Li$_4$FeN$_2$ (lithium nitridoferrate(II)) [No. 71]
functional: PBEsol+SOC
total magnetic moment: 2.38 μB per formula unit

Ta$_3$Mo$_5$ [No. 71]
functional: optB86b-vdW
total magnetic moment: 0.00 μB per formula unit

LiTbPb [No. 216]
functional: PBEsol
remark: another spin order may be lower
total magnetic moment: 5.88 μB per formula unit

Mn$_2$CoPb [No. 216]
functional: rev-vdW-DF2+SOC
remark: another spin order may be lower
total magnetic moment: 8.07 μB per formula unit

BiCuO$_2$ [No. 129]
functional: HSE06
total magnetic moment: 0.00 μB per formula unit

WBr2Cl2 [C2/m]
functional: r2SCAN+U+rVV10
total magnetic moment: 0.00 μB per formula unit

PuGa [No. 65]
functional: r2SCAN-L
remark: another spin order may be lower
total magnetic moment: 5.38 μB per formula unit

ZrPdCuBi [No. 216]
functional: r²SCAN
total magnetic moment: 0.00 μB per formula unit

AuInSe$_2$ [No. 121]
functional: HSEsol
total magnetic moment: 0.00 μB per formula unit

KRh$_3$O$_6$ [No. 176]
functional: r²SCAN
remark: the magnetic order is undecided
total magnetic moment: 0.73 μB per formula unit

Y$_5$Pd$_2$Au [No. 130]
functional: r²SCAN
total magnetic moment: 0.85 μB per formula unit

RbMn$_3$CrO$_8$ [No. 8]
functional: r2SCAN+rVV10
total magnetic moment: 0.00 μB per formula unit

Sr$_4$ScHO$_5$ [No. 82]
functional: r²SCAN
total magnetic moment: 0.00 μB per formula unit

Sc$_2$Zr$_3$In$_3$ [No. 47]
functional: r²SCAN
total magnetic moment: 0.00 μB per formula unit

Sr$_4$TiV$_2$O$_{10}$ [No. 139]
functional: PBE+U
remark: another spin order may be lower
total magnetic moment: 2.01 μB per formula unit

CdAl$_2$Te$_4$ [No. 121]
functional: r²SCAN
total magnetic moment: 0.00 μB per formula unit

G-lanthanum disilicate
functional: r2SCAN+rVV10
total magnetic moment: 0.00 μB per formula unit

V$_5$Co$_4$As$_4$ [No. 87]
functional: PBE
total magnetic moment: 0.00 μB per formula unit

BPH$_4$ [No. 59]
functional: r2SCAN+rVV10
total magnetic moment: 0.00 μB per formula unit

Ti8NiAu3 [P4/mmm]
functional: r²SCAN
total magnetic moment: 0.00 μB per formula unit

CsLiCdSe$_2$ [No. 119]
functional: r²SCAN
total magnetic moment: 0.00 μB per formula unit

VCrB$_3$ [No. 63]
functional: r²SCAN
total magnetic moment: 0.00 μB per formula unit

SnVO(PO$_4$) [No. 2]
functional: r2SCAN+U
total magnetic moment: 0.00 μB per formula unit

Be$_2$SiTe$_4$ [No. 121]
functional: r2SCAN+rVV10
total magnetic moment: 0.00 μB per formula unit